Computed values

| crystal | space group | system | functional | result |
|---|---|---|---|---|
| TaSr2Na3O6 | C2/m | at 300 K | DFT-r2SCAN | lattice thermal conductivity κ_L in the a direction 5.7 W/(m·K); b-axis lattice thermal conductivity 4.7 W/(m·K); c-axis lattice thermal conductivity 3.9 W/(m·K) |
| W2FePt | P4/mmm | - | DFT-r2SCAN | L* 82; CIELAB red-green coordinate a* 3; color parameter b* 0.00; C* 3 |
| Zn4InHg3Al4 | I4mm | - | PET-OMAD-S (machine-learned potential) | incompressibility 62 GPa |
| RuAg2Br6 | R-3 | - | PBEsol+DMFT | calculated VBM–CBM gap 0.00 eV |
| Fe5Pt6Co | Cmmm | at 2.5 GPa | EAM (force field) | atomic volume 12.7 A^3/atom |
| FeCaOSe | Cmc21 | at 300 K | DFT-r2SCAN | lattice thermal conductivity κ_L of an individual 100 nm crystallite along the a axis 3.3 W/(m·K); κ_L along b in a single 100 nm grain 2.6 W/(m·K); κ_L along c in a single 100 nm grain 3.5 W/(m·K) |
| U2O9P2 | Cmce | - | r2SCAN+U | stiffness coefficient c11 202 GPa; stiffness coefficient c12 65.9 GPa; stiffness coefficient c13 77.1 GPa; stiffness coefficient c22 231 GPa; stiffness coefficient c23 138 GPa; stiffness coefficient c33 219 GPa |
| AlFe3Na4O8 | P1 | - | r2SCAN+U | crystallographic density D_x 3.24 g/cm^3; decomposition energy ΔE_d (compound minus competing phases) 14 meV atom⁻¹ |